First-principles data

- alpha-quartz SiO2 (space group P3221), F on O's site next to a vacancy of O: DFT-HSE06 transition level above valence band (+1/0) 5.01 eV, transition level below conduction band (+1/0) 2.78 eV, transition level above valence band (0/-1) 5.37 eV, transition level below conduction band (0/-1) 2.41 eV
- Mg2OSe (space group #59), N on the Se site: DFT-HSE06 (remark: further charges may be stable) transition level above valence band (0/-1) 0.64 eV, transition level below conduction band (0/-1) 2.93 eV